* P63/mmc Hf(10-11) on Im-3m Fe(110): r2SCAN+rVV10 work of separation 4.49 J/m², shortest distance across 2.54 Å, contact potential -0.81 eV
* cubic tantalum nitride (100)/FeAl₆(111): r2SCAN+rVV10 work of separation 2.17 J/m², shortest distance across 2.15 Å, contact potential -1.33 eV
* nickel monoaluminide (110) coating on molybdenum disilicide (001) (molybdenum disilicide type): r2SCAN+rVV10 work of separation 3.07 J/m², work of adhesion (at most twice the metal's surface energy) 3.07 J/m², contact angle 58 degrees, spacing 1.79 Å
* LaRh₂(100)/Nb₃Au(100): r2SCAN+rVV10 work of separation 4.55 J/m², shortest distance across 2.69 Å, contact potential -0.00615 eV
* P63/mmc Sm(0001) on F-43m InAs(110): r2SCAN+rVV10 (remark: this method failed a lab check: work of separation) work of separation 2.27 J/m²
* silver(111)/BaMg₂P₂(0001): r2SCAN+rVV10 (remark: this method failed a lab check: work of separation) work of separation 1.10 J/m²
* Ge₂ON₂(110)/gallium arsenide (110): r2SCAN+rVV10 work of separation 0.812 J/m², shortest distance across 1.91 Å, interface dipole 0.174 eV
* Cmcm LaRh(001) on Cmcm CaPtO3(010): r2SCAN+rVV10 (remark: this method failed a lab check: work of separation) work of separation 4.59 J/m²
* Pm-3m LaMg(100) on Fm-3m TaN(100): r2SCAN+rVV10 work of separation 1.94 J/m², shortest distance across 2.51 Å, contact potential -0.552 eV
* Nb₄AlC₃(0001)/rhodium trifluoride (01-12): r2SCAN+rVV10 (remark: this method failed a lab check: work of separation) work of separation 3.37 J/m²
* platinum(100)/ceria(111): r2SCAN+rVV10 (remark: this method failed a lab check: work of separation) work of separation 1.67 J/m²
* dititanium carbide (110)/sodium hydride (100): r2SCAN+rVV10 (remark: this method failed a lab check: work of separation) work of separation 1.33 J/m²